ZnCd2F2Br4 (P4/mmm)
functional: LDA
unit cell volume: 472.5 Å³
number of formula units Z: 2

Rb$_{2}$NaAgTi$_{2}$O$_{6}$ (C2)
functional: PBEsol
volume of the conventional unit cell: 359.9 Å³
number of atoms in the cell: 24

Ag$_{2}$Bi$_{2}$SeS$_{3}$ (Imm2)
functional: HSE06
volume of the conventional unit cell: 381.6 Å³
number of atoms in the cell: 16
volume per atom: 23.85 Å³

Ru4GeAs3 (R3)
functional: r2SCAN
cell volume V (hexagonal axes): 373.0 Å³
number of atoms in the cell: 24
volume per atom: 15.54 Å³

Y2HfGeO7 (Cm)
functional: MACE-MPA-0 (machine-learned potential)
volume of the unit cell (44 atoms): 568.0 Å³

TmPt3 (Pm-3m)
functional: HSE06+D3
cell volume V (4 atoms): 63.32 Å³

Rb4K2Ni2O5 (P42/mnm)
functional: PBE+U
cell volume (26 atoms): 568.4 Å³
volume per atom: 21.86 Å³

BaAl$_{2}$Si$_{2}$O$_{8}$ (P$\bar{3}$)
functional: MS0
unit cell volume: 190.9 Å³
number of formula units Z: 1
volume per atom: 14.68 Å³

RbIBr$_{2}$ (R$\bar{3}$m)
functional: r2SCAN+rVV10
cell volume V (hexagonal axes, Z = 3): 433.9 Å³
volume per atom: 36.16 Å³

tetragonal WSi2 (I4/mmm)
functional: rSCAN
unit-cell volume (Z = 2): 80.35 Å³

LaYRh$_{2}$ intermetallic (Pm)
functional: r2SCAN
unit cell volume (Z = 1): 89.12 Å³

LiTi2Ta6Nb10C15S6 (P31m)
functional: r2SCAN
volume of the unit cell (Z = 1): 513.6 Å³

barium sulfide (BaS$_{2}$) (C2/c)
functional: PBEsol
conventional cell volume (Z = 4): 338.9 Å³

K$_{5}$NCl$_{2}$ (R$\bar{3}$m)
functional: optB88-vdW
volume of the unit cell (hexagonal axes): 711.1 Å³
number of atoms in the cell: 24
volume per atom: 29.63 Å³

MgSn3O4 (P4mm)
functional: rev-vdW-DF2
volume of the conventional unit cell: 143.4 Å³
number of atoms in the cell: 8

rubidium sodium yttrium oxide (Rb$_{4}$NaYO$_{4}$) (P2$_{1}$2$_{1}$2)
functional: r2SCAN
unit cell volume (20 atoms): 439.4 Å³
volume per atom: 21.97 Å³

praseodymium aluminum germanide (PrAlGe) (I4$_{1}$md)
functional: r2SCAN
conventional cell volume: 272.0 Å³
number of formula units Z: 4
volume per atom: 22.67 Å³

MgAg$_{8}$Ga$_{4}$ intermetallic (C2/m)
functional: r2SCAN
volume of the unit cell (26 atoms): 442.0 Å³
volume per atom: 17.00 Å³

Sc$_{3}$Ni$_{5}$Cu$_{7}$Cd$_{3}$ intermetallic (P3m1)
functional: r2SCAN
unit cell volume: 248.6 Å³
number of formula units Z: 1

LiCu$_{3}$SiTe$_{2}$Se$_{2}$ (Pnma)
functional: r2SCAN
unit-cell volume (Z = 4): 772.6 Å³

zinc-blende BP
functional: PBEsol
cell volume: 92.42 Å³
number of atoms in the cell: 8
volume per atom: 11.55 Å³

La$_{2}$GdPb$_{9}$ intermetallic (P$\bar{3}$m1)
functional: HISS
unit cell volume: 354.7 Å³
number of formula units Z: 1

Sr$_{6}$P$_{3}$N (R$\bar{3}$)
functional: r2SCAN
conventional cell volume (hexagonal axes): 1903 Å³
number of formula units Z: 6

indium aluminum tin selenide (In$_{2}$AlSnSe$_{6}$) (C2/c)
functional: r2SCAN+rVV10
unit cell volume: 1091 Å³
number of atoms in the cell: 40

SnGeBi$_{2}$S$_{5}$ (R3m)
functional: optB88-vdW
cell volume (hexagonal axes, 27 atoms): 703.0 Å³

Ta (Im-3m)
functional: LAK
conventional cell volume (2 atoms): 38.01 Å³

half-Heusler FeTiTe
functional: r2SCAN
unit cell volume (Z = 4): 199.6 Å³
volume per atom: 16.63 Å³

palladium zinc boride (Pd$_{6}$Zn$_{2}$B) (Fm$\bar{3}$m)
functional: PBEsol
conventional cell volume (Z = 4): 495.3 Å³
volume per atom: 13.76 Å³

CoPt$_{3}$ intermetallic (P4/nmm)
functional: EAM (force field)
unit cell volume (Z = 2): 111.7 Å³

AuAg$_{2}$Sn intermetallic (Fm$\bar{3}$m)
functional: PBEsol
unit cell volume: 295.7 Å³
number of formula units Z: 4

Pb7PdCr8O32 (P1)
functional: r2SCAN
conventional cell volume (Z = 1): 714.7 Å³

cubic Nb$_{3}$Sn
functional: LDA
unit-cell volume: 144.4 Å³
number of formula units Z: 2